DFT results

NbS2I2 (C2/m)
functional: HSEsol
magnetic moment: 0.00 μB/formula unit

Tl8RuP7O16F16 (Amm2)
functional: r²SCAN+rVV10
remark: the magnetic order is undecided
magnetic moment: 1.00 μB/formula unit

SrAgAs (P6_3/mmc)
functional: HSEsol
magnetic moment: 0.00 μB/formula unit

CsSr2LaRu8As8 (P4/mmm)
functional: r²SCAN
magnetic moment: 0.00 μB/formula unit

LaNi4Ga (Cmmm)
functional: r²SCAN
magnetic moment: 0.00 μB/formula unit

CoPtNi2N (P4/mmm)
functional: r²SCAN-L
remark: not the ground state
magnetic moment: 0.05 μB/formula unit

Pu2O2Se (P-3m1)
functional: r²SCAN
magnetic moment: 10.0 μB/formula unit

TaSeS (R3m)
functional: rev-vdW-DF2
magnetic moment: 0.00 μB/formula unit

NiMn5O12 (Cmmm)
functional: r²SCAN+U
magnetic moment: 0.00 μB/formula unit

MnGa2S2Se2 (P1)
functional: TASK
remark: other calculations of this phase find no net moment
magnetic moment: 5.00 μB/formula unit

CsKTa2S6 (R3m)
functional: r²SCAN
magnetic moment: 0.00 μB/formula unit

CuScPCl (R3m)
functional: r²SCAN+D3(BJ)-ATM
magnetic moment: 0.47 μB/formula unit

LaZrSn (P4/nmm)
functional: r²SCAN
magnetic moment: 0.35 μB/formula unit

FeCrMoO6 (P2_1/c)
functional: r²SCAN+U
magnetic moment: 0.00 μB/formula unit

Cu2ZnAs2 (P-42_1m)
functional: r²SCAN+rVV10
magnetic moment: 0.00 μB/formula unit

HfTiNbMn3 (I4/mmm)
functional: LDA
remark: another spin order may be lower
magnetic moment: 1.11 μB/formula unit

PdCu6Zn (Fm-3m)
functional: r²SCAN
magnetic moment: 0.00 μB/formula unit

Zn3Si5N8 (P1)
functional: r²SCAN
magnetic moment: 0.00 μB/formula unit

Er2Fe14Co3 (P6_3/mmc)
functional: r²SCAN
remark: 4f moments left out
magnetic moment: 41.31 μB/formula unit

MnNiO2 (Cmmm)
functional: N12
remark: another spin order may be lower
magnetic moment: 4.29 μB/formula unit

CaAgFeF6 (P-31c)
functional: r²SCAN
remark: another spin order may be lower
magnetic moment: 5.00 μB/formula unit

Ag3HS2 (R-3m)
functional: r²SCAN
magnetic moment: 0.00 μB/formula unit

Ta2Mn3Si (P63/mmc)
functional: HSE
remark: other calculations of this phase find no net moment
magnetic moment: 5.67 μB/formula unit

NiAu8 (I4/mmm)
functional: r²SCAN
magnetic moment: 0.00 μB/formula unit